compound & symmetry & functional & remark & result \\
\hline
thallium indium fluoride TlInF$_2$ & Imma, #74 & rVV10 & - & unit cell volume (16 atoms) 334.7 Å³; volume per atom 20.92 Å³ \\
BeGeP$_2$ & Cm, #8 & PET-OMat-S (machine-learned potential) & - & unit cell volume (8 atoms) 142.0 Å³; volume per atom 17.75 Å³ \\
Th2Cu5Al5 & Pmmm & r²SCAN & - & conventional cell volume 200.4 Å³; number of atoms in the cell 12 \\
thallium cadmium tin selenide Tl$_2$CdSnSe$_4$ & I$\bar{4}$2m, #121 & r2SCAN+D3 & - & volume of the conventional unit cell (Z = 2) 447.7 Å³ \\
Mn-Ir-Pt compound Mn$_2$IrPt & C2/m, #12 & GGA-PBEsol & not the ground state & conventional cell volume (Z = 6) 305.8 Å³ \\
B3 MgS & - & r²SCAN & - & unit cell volume (8 atoms) 181.6 Å³ \\
ordered ZrS$_{0.5}$SeTe$_{0.5}$ & P3m1, #156 & HSE06+D3(BJ) & - & unit cell volume 147.3 Å³; number of atoms in the cell 6 \\
Li3TlO3 & P-31m & HSE & - & unit cell volume 148.7 Å³; number of atoms in the cell 14; volume per atom 10.62 Å³ \\